Simulation summary

DFT-r2SCAN predicts that Ti3O (R-3c) has a volume of the unit cell (hexagonal axes) of 328.6 Å³, a number of atoms in the cell of 24 and a volume per atom of 13.69 Å³. DFT-r2SCAN predicts that hexagonal Zr5AlSn3 (No. 193) has a cell volume V (Z = 2) of 387.5 Å³ and a volume per atom of 21.53 Å³.